Simulation summary

C17H10N2O4 (space group P-1) was studied in r2SCAN+rVV10, where its volume of the unit cell (66 atoms) equals 662.6 Å³.

SbNO (space group #9) was studied in mBEEF, where its volume of the unit cell (12 atoms) equals 244.0 Å³.

Hf2WPt (space group P4/mmm) was studied in BEEF-vdW, where its volume of the unit cell (4 atoms) equals 73.79 Å³.

SrNi2In2 (space group #12) was studied in PBEsol, where its volume of the unit cell (10 atoms) equals 207.4 Å³ and its volume per atom equals 20.74 Å³.

Within r2SCAN+rVV10, PtIr2(NH3)10Cl10 (space group C2/m) is found to have a volume of the unit cell of 1134 Å³, a number of formula units Z of 2 and a volume per atom of 10.70 Å³.

AuIn2 (space group Fm-3m) was studied in PBE, where its volume of the unit cell (12 atoms) equals 299.3 Å³.

Within r2SCAN+rVV10, CsKCl2 (space group #123) is found to have a volume of the unit cell of 120.2 Å³ and a number of atoms in the cell of 4.

CuAsSe (space group #164) was studied in HSE06, where its volume of the unit cell (Z = 2) equals 130.4 Å³.

Y2TaS5 (space group #11) was studied in r2SCAN+rVV10, where its volume of the unit cell (Z = 4) equals 655.0 Å³.

Within LDA, platinum manganese (space group #51) (remark: not the ground state; doubtful: it relaxed to a cell whose proportions differ from the given one's by over 8%) is found to have a volume of the unit cell of 49.95 Å³ and a number of atoms in the cell of 4.

TaWSi2C4 (space group #156) was studied in HSE06, where its volume of the unit cell equals 94.16 Å³, its number of atoms in the cell equals 8 and its volume per atom equals 11.77 Å³.

In2H2Te2SO11 (space group #15) was studied in r2SCAN+rVV10, where its volume of the unit cell (144 atoms) equals 1858 Å³.